Computed values

CuPdSbS3 in P2_12_12_1, No. 19, antisite Sb on the Pd sublattice (SbPd) | r2SCAN with HSE06 band edges (remark: further charges may be stable) | transition level above valence band (+1/-1) 0.81 eV | transition level below conduction band (+1/-1) 0.53 eV
SrV2O6 in C2/m | hybrid DFT (HSE06) | lowest optical phonon at the zone centre (negative if imaginary) 72.26 cm⁻¹
KAgY2F8 in Pmmm | r2SCAN shifted to the HSE06 gap | onset of direct absorption at 1 per μm 6.74 eV | calculated onset above band gap 1.23 eV | onset of direct absorption at 10 per μm 8.18 eV | direct absorption at 589 nm 0.00 per μm | efficiency of an ideal solar cell 0.5 μm thick by direct absorption 0.0 %
K2MnSi3O8 in P1, No. 1 | hybrid DFT (HSE06) | calculated band gap 4.04 eV
La2Cu2AsO2Te in P4mm | DFT (r2SCAN) | mean Bader charge (La) 2.01 e | mean Bader charge (Cu) 0.21 e | mean Bader charge (As) -0.89 e | mean Bader charge (O) -1.35 e | mean Bader charge (Te) -0.85 e
C10H7Br2NO3S in P-1, No. 2 | DFT (r2SCAN) (remark: doubtful: it includes the strain energy of another functional's geometry) | formation energy -0.26 eV/atom
Sr2GaBiSb in Pmmn | r2SCAN+rVV10 | states at the Fermi level per eV per atom of its element (Sb 5p) 0.11
Ba4BiSbO8 in Cmmm, No. 65 | DFT (r2SCAN) (remark: has imaginary modes) | electronic permittivity 4.45 | refractive index 2.11 | birefringence 0.024 | reflectance below the gap 0.127 | electronic polarisability 31.6 Å³ per formula unit | highest polar longitudinal frequency 643 cm-1
Sc2NiPd in P4/mmm, No. 123, 1 + 1 superlattice | DFT-PBEsol | density of states within about 0.4 eV of the Fermi level 0.711 states/eV per atom | shear modulus (Hill average) 46.31 GPa | Young's modulus (Hill average) 123.2 GPa | Poisson's ratio (Hill average) 0.330 | longitudinal speed of sound in a polycrystal 5.311 km/s | transverse speed of sound in a polycrystal 2.675 km/s
K3NdDy2O6 in C2/m | DFT (r2SCAN) | formation energy -2.96 eV/atom
CrSbS4 in C2/m, No. 12 | r2SCAN+rVV10 | field gradient Vzz (Cr) 1.25 ×10²¹ V/m² | field gradient's asymmetry (Cr) 0.05 | quadrupole coupling size (Cr) 4.53 MHz | highest NQR line (Cr) 2.26 MHz | field gradient Vzz (Sb) -7.36 ×10²¹ V/m² | field gradient's asymmetry (Sb) 0.22
Hf2S in P63/mmc, S migration by the vacancy mechanism, path: the easiest that leads in all three directions | r2SCAN on a learned potential's paths | migration barrier in all three directions 4.20 eV